DFT results

With r²SCAN with HSE06 band edges, we obtain for the Zn interstitial in MgO (remark: further charges may be stable) an emission FWHM at 300 K for hole capture in charge state +1 of 0.75 eV.

With r²SCAN with HSE06 band edges, we obtain for a F-for-O substitution in La4Zr3O12 in P1 (site 1a at 0.66 0.49 0.18) an emission FWHM at 300 K for hole capture in charge state 0 of 0.59 eV.

With DD-RSH-CAM, we obtain for Ta on Li's site in ferroelectric LiTaO3 in R3c an emission FWHM at 300 K for hole capture in charge state +3 of 0.75 eV.

With r²SCAN with HSE06 band edges, we obtain for a C-for-O substitution in BaSi(PO4)2 in C2/m (site 8j at 0.02 0.25 0.33) (remark: further charges may be stable) an emission FWHM at 300 K for hole capture in charge state -1 of 0.82 eV.

Calculations on interstitial S in Lu5GaS9 in P-1 with r²SCAN with HSE06 band edges (remark: further charges may be stable) yield an emission FWHM at 300 K for hole capture in charge state -2 of 0.51 eV.

With r²SCAN with HSE06 band edges, we obtain for the Ge vacancy in GeSi3 in P-4m2 an emission FWHM at 300 K for hole capture in charge state -1 of 0.24 eV.

Calculations on an Al-for-Si substitution in α-SrSiO3 (site 8f at 0.12 0.46 0.25) with r²SCAN with HSE06 band edges (remark: further charges may be stable) yield a 300 K emission peak width (FWHM) for capture of a CBM electron by the 0 charge state of 0.75 eV.

With r²SCAN with HSE06 band edges, we obtain for the F vacancy in CaInF5 in C2/c (site 8f at 0.24 0.03 0.63) (remark: further charges may be stable) an emission FWHM at 300 K for hole capture in charge state 0 of 0.90 eV.

Calculations on the H interstitial in cubic BaF2 in Fm-3m with r²SCAN with HSE06 band edges yield an emission FWHM at 300 K for hole capture in charge state -1 of 0.71 eV.

Calculations on a Ta-for-Zr substitution in antipolar orthorhombic ZrO2 with r²SCAN with HSE06 band edges yield an emission FWHM at 300 K for hole capture in charge state 0 of 0.59 eV.

With r²SCAN with HSE06 band edges, we obtain for a Pr-for-Zn substitution in ordered inverse spinel Zn2TiO4 (site 4c at 0.25 0.25 0.62) (remark: further charges may be stable) an emission FWHM at 300 K for hole capture in charge state 0 of 0.58 eV.

With r²SCAN with HSE06 band edges, we obtain for the Si vacancy in Y3CuSiS7 in P63 (remark: further charges may be stable) an emission FWHM at 300 K for hole capture in charge state -4 of 0.24 eV.